* PdTe2 (0001)/Bi2Te3 (0001): r2SCAN+rVV10 (remark: this method failed a lab check: work of separation) work of separation per unit area 0.28 J m⁻²
* tetragonal Y2Sc2Ge2N(1 0 0) slab (space group I4/mmm, tetragonal), d_slab = 8.5 Å: HSE06 (remark: doubtful: it includes the strain energy of another functional's geometry) surface formation energy 1.46 J m⁻²
* rhombohedral Cs2CeCo2O6 (space group R-3m, rhombohedral): r2SCAN+U shifted to the HSE06 gap direct absorption onset at α = 1 μm⁻¹ 3.34 eV, theoretical absorption threshold measured from the band-gap energy 0.03 eV, direct absorption onset at α = 10 μm⁻¹ 3.56 eV, direct absorption coefficient at 589 nm 0.00 per μm, ideal solar cell efficiency for a 0.5 μm thick absorber with direct absorption only 2.0 %
* PdPaS3 (space group P21/c): r2SCAN mean Bader atomic volume of palladium 17.6 Å³, mean Bader atomic volume of protactinium 18.8 Å³, mean Bader atomic volume of sulfur 25.1 Å³
* rhombohedral SrAu4Zn2Al (space group R-3m, rhombohedral): r2SCAN Fermi-level density of states 0.35 per eV per atom
* monoclinic Ti7P4(1 0 0) slab (space group C2/m, monoclinic), top layer Ti, then Ti and TiP: r2SCAN outward displacement of the outermost Ti atoms relative to the slab centre -0.06 angstrom
* monoclinic HfO2, Sn_Hf-Sr_Hf: r2SCAN pairing energy (positive = bound) for (Sn_Hf–Sr_Hf)^{2-} formed from Sn_Hf^{0} + Sr_Hf^{2-} 0.17 eV
* hexagonal La2O3 (space group P-3m1), Hf on La's site next to N on O's site: r2SCAN pairing energy (positive = bound) for (Hf_La–N_O)^{0} formed from Hf_La^{+} + N_O^{-} 0.50 eV
* Bi2ZrO5 (space group Pnma): r2SCAN shifted to the HSE06 gap+SOC theoretical absorption threshold measured from the band-gap energy 0.63 eV, direct absorption onset at α = 10 μm⁻¹ 3.15 eV, direct absorption coefficient at 589 nm 0.013 per μm, ideal solar cell efficiency for a 0.5 μm thick absorber with direct absorption only 9.0 %
* CuAu-ordered Ga2AsP (space group P-4m2, tetragonal), Ce_Ga center: r2SCAN with HSE06 band edges unpaired electron count at charge +1 0.00, unpaired electron count at charge 0 1
* AlAsSb (Sb content 87.5%)/InAs heterostructure on GaSb(001): HSE06+SOC band offset CBM(InAs) − CBM(AlAs0.125Sb0.875) -1.376 eV, band offset VBM(AlAs0.125Sb0.875) − VBM(InAs) 0.131 eV, theoretical band gap E_g of AlAs0.125Sb0.875 1.508 eV, theoretical band gap E_g of InAs 0.263 eV
* orthorhombic HfSn2GeO8 (space group Cmmm, orthorhombic): HSE06 theoretical direct band gap 3.659 eV